Simulation summary

When BaWO₃ in Pm3̄m is calculated with r²SCAN, the volume of the conventional unit cell (5 atoms) is 66.41 Å³. We ran PBEsol on Sc₂AgCu in P4mm and found that its volume of the conventional unit cell is 73.25 Å³, its number of atoms in the cell is 4 and its volume per atom is 18.31 Å³. When CaPtOF2 in Pmm2 is calculated with r²SCAN, the volume of the conventional unit cell (80 atoms) is 1069 Å³. We ran r²SCAN on SrMg₂Zn₂Si₂ in R3̄m and found that its volume of the conventional unit cell (hexagonal axes, 21 atoms) is 418.7 Å³.